Calculated properties

Au1 F6 Ti1 (C2/m) by r2SCAN+U+rVV10 → AFM–PM transition temperature TN 19 K, MFA critical temperature Tc 34 K, θCW -32 K, spin wave (SW) bandwidth WSW 18 meV, spin-wave velocity along the fastest direction 14 km s⁻¹